Calculated properties

Crystal, Symmetry, System, Theory, Result
Sm2BiSb, R-3m, "temperature: melting, phases: both", "ab initio molecular dynamics (r2SCAN, at a learned potential's melting point)", "heat of fusion by ab initio dynamics 166.0 kJ/mol; change of volume on melting by ab initio dynamics 6.0 %; density of the melt at the calculated melting point, by ab initio dynamics 7.04 g/cm³; mean diffusion coefficient of the melt's atoms at the calculated melting point, by ab initio dynamics 2.1 10⁻⁵ cm²/s; density of states at the Fermi level of the melt at the calculated melting point, by ab initio dynamics 0.60 per eV and atom; volume of the crystal at the calculated melting point, by ab initio dynamics 35.15 Å³ per atom"
MgAu2In2, Pmmn, -, "ab initio molecular dynamics (r2SCAN, at a learned potential's melting point)", "heat of fusion by ab initio dynamics 71.0 kJ/mol; change of volume on melting 3.9 %; volume of the crystal at the calculated melting point, by ab initio dynamics 22.20 Å³ per atom; density of the melt at the calculated melting point, by ab initio dynamics 9.33 g/cm³; density of states at the Fermi level of the melt at the calculated melting point, by ab initio dynamics 0.35 per eV and atom"
NdPtAl3, I4mm, -, "ab initio molecular dynamics (r2SCAN+rVV10, at a learned potential's melting point)", "heat of fusion by ab initio dynamics 141.0 kJ/mol; change of volume on melting 4.3 %; volume of the crystal at the calculated melting point, by ab initio dynamics 20.79 Å³ per atom; density of the melt at the calculated melting point, by ab initio dynamics 6.44 g/cm³; density of states at the Fermi level of the melt at the calculated melting point, by ab initio dynamics 0.49 per eV and atom"
SrPdSb, P-6m2, -, "ab initio molecular dynamics (r2SCAN+rVV10, at a learned potential's melting point)", "heat of fusion by ab initio dynamics 59.7 kJ/mol; change of volume on melting 3.9 %; volume of the crystal at the calculated melting point, by ab initio dynamics 28.36 Å³ per atom; density of the melt at the calculated melting point, by ab initio dynamics 5.93 g/cm³; mean diffusion coefficient of the melt's atoms at the calculated melting point, by ab initio dynamics 0.7 10⁻⁵ cm²/s; density of states at the Fermi level of the melt at the calculated melting point, by ab initio dynamics 0.42 per eV and atom"
NbNiGe, Pnma, -, "ab initio molecular dynamics (r2SCAN, at a learned potential's melting point)", "heat of fusion by ab initio dynamics 109.5 kJ/mol; change of volume on melting 7.1 %; volume of the crystal at the calculated melting point, by ab initio dynamics 15.04 Å³ per atom; density of the melt at the calculated melting point, by ab initio dynamics 7.70 g/cm³; mean diffusion coefficient of the melt's atoms at the calculated melting point, by ab initio dynamics 1.2 10⁻⁵ cm²/s; density of states at the Fermi level of the melt at the calculated melting point, by ab initio dynamics 0.74 per eV and atom"
CaIn, Pm-3m, -, "ab initio molecular dynamics (r2SCAN, at a learned potential's melting point)", "heat of fusion by ab initio dynamics 36.2 kJ/mol; change of volume on melting 11.6 %; volume of the crystal at the calculated melting point, by ab initio dynamics 30.71 Å³ per atom; density of the melt at the calculated melting point, by ab initio dynamics 3.75 g/cm³; mean diffusion coefficient of the melt's atoms at the calculated melting point, by ab initio dynamics 1.7 10⁻⁵ cm²/s; density of states at the Fermi level of the melt at the calculated melting point, by ab initio dynamics 0.62 per eV and atom"
CaRh3Ga2, P6/mmm, -, "ab initio molecular dynamics (r2SCAN, at a learned potential's melting point)", "heat of fusion by ab initio dynamics 156.6 kJ/mol; change of volume on melting 2.7 %; volume of the crystal at the calculated melting point, by ab initio dynamics 18.10 Å³ per atom; density of the melt at the calculated melting point, by ab initio dynamics 7.27 g/cm³; mean diffusion coefficient of the melt's atoms at the calculated melting point, by ab initio dynamics 1.4 10⁻⁵ cm²/s; density of states at the Fermi level of the melt at the calculated melting point, by ab initio dynamics 0.66 per eV and atom"
Hf2TcZn, Fm-3m, -, "ab initio molecular dynamics (r2SCAN, at a learned potential's melting point)", "heat of fusion by ab initio dynamics 122.0 kJ/mol; change of volume on melting 5.9 %; volume of the crystal at the calculated melting point, by ab initio dynamics 18.39 Å³ per atom; density of the melt at the calculated melting point, by ab initio dynamics 11.09 g/cm³; mean diffusion coefficient of the melt's atoms at the calculated melting point, by ab initio dynamics 0.8 10⁻⁵ cm²/s; density of states at the Fermi level of the melt at the calculated melting point, by ab initio dynamics 0.79 per eV and atom"
CaBi2, Cmcm, -, "ab initio molecular dynamics (r2SCAN+rVV10, at a learned potential's melting point)", "heat of fusion by ab initio dynamics 43.2 kJ/mol; change of volume on melting 8.3 %; volume of the crystal at the calculated melting point, by ab initio dynamics 32.52 Å³ per atom; density of the melt at the calculated melting point, by ab initio dynamics 7.19 g/cm³; density of states at the Fermi level of the melt at the calculated melting point, by ab initio dynamics 0.46 per eV and atom"
ZrIrZn, Cmcm, -, "ab initio molecular dynamics (r2SCAN, at a learned potential's melting point)", "heat of fusion by ab initio dynamics 90.9 kJ/mol; change of volume on melting 4.3 %; volume of the crystal at the calculated melting point, by ab initio dynamics 17.95 Å³ per atom; density of the melt at the calculated melting point, by ab initio dynamics 10.31 g/cm³; mean diffusion coefficient of the melt's atoms at the calculated melting point, by ab initio dynamics 1.0 10⁻⁵ cm²/s; density of states at the Fermi level of the melt at the calculated melting point, by ab initio dynamics 0.61 per eV and atom"
MgNiGe, Pnma, -, "ab initio molecular dynamics (r2SCAN, at a learned potential's melting point)", "heat of fusion by ab initio dynamics 63.3 kJ/mol; change of volume on melting 8.4 %; volume of the crystal at the calculated melting point, by ab initio dynamics 15.94 Å³ per atom; density of the melt at the calculated melting point, by ab initio dynamics 4.99 g/cm³; mean diffusion coefficient of the melt's atoms at the calculated melting point, by ab initio dynamics 1.1 10⁻⁵ cm²/s; density of states at the Fermi level of the melt at the calculated melting point, by ab initio dynamics 0.44 per eV and atom"
Tm2In3, P4/m, -, "ab initio molecular dynamics (r2SCAN, at a learned potential's melting point)", "heat of fusion by ab initio dynamics 62.0 kJ/mol; change of volume on melting 4.3 %; volume of the crystal at the calculated melting point, by ab initio dynamics 26.74 Å³ per atom; density of the melt at the calculated melting point, by ab initio dynamics 8.12 g/cm³; mean diffusion coefficient of the melt's atoms at the calculated melting point, by ab initio dynamics 0.6 10⁻⁵ cm²/s; density of states at the Fermi level of the melt at the calculated melting point, by ab initio dynamics 0.62 per eV and atom"
ZrMoN, P4/nmm, "temperature: melting, phases: both", "ab initio molecular dynamics (r2SCAN, at a learned potential's melting point)", "heat of fusion by ab initio dynamics 205.8 kJ/mol; change of volume on melting by ab initio dynamics 14.1 %; density of the melt at the calculated melting point, by ab initio dynamics 6.66 g/cm³; density of states at the Fermi level of the melt at the calculated melting point, by ab initio dynamics 0.69 per eV and atom; volume of the crystal at the calculated melting point, by ab initio dynamics 14.67 Å³ per atom"
YZn11, Pm-3m, "temperature: melting, phases: both", "ab initio molecular dynamics (r2SCAN, at a learned potential's melting point)", "heat of fusion by ab initio dynamics 176 kJ/mol; change of volume on melting 6.4 %; density of the melt at the calculated melting point, by ab initio dynamics 6.32 g/cm³; mean diffusion coefficient of the melt's atoms at the calculated melting point, by ab initio dynamics 1.9 10⁻⁵ cm²/s; density of states at the Fermi level of the melt at the calculated melting point, by ab initio dynamics 0.33 per eV and atom; volume of the crystal at the calculated melting point, by ab initio dynamics 16.64 Å³ per atom"
SrAu3Al4, P4/mmm, -, "ab initio molecular dynamics (r2SCAN, at a learned potential's melting point)", "heat of fusion by ab initio dynamics 167.2 kJ/mol; change of volume on melting 4.3 %; volume of the crystal at the calculated melting point, by ab initio dynamics 21.37 Å³ per atom; density of the melt at the calculated melting point, by ab initio dynamics 7.32 g/cm³; density of states at the Fermi level of the melt at the calculated melting point, by ab initio dynamics 0.37 per eV and atom"